Simulation summary

Q: What does r2SCAN meta-GGA give for rhombohedral Co3FeSe8 in R-3?
A: The volume of the conventional unit cell (hexagonal axes) is 603.7 Å³ and the number of formula units Z is 3.

Task: estimate the GGA-PBEsol result for tetragonal Zn5S3Se2 in I-4m2.
Answer: volume of the conventional unit cell 408.4 Å³ and number of formula units Z 2

Q: What does GGA-PBEsol give for hexagonal Ni5Si in P-62m?
A: The volume of the conventional unit cell is 62.06 Å³ and the number of atoms in the cell is 6.

Task: estimate the r2SCAN meta-GGA result for monoclinic YAuS2 in P2/m.
Answer: volume of the conventional unit cell 187.6 Å³, number of formula units Z 2 and volume per atom 23.44 Å³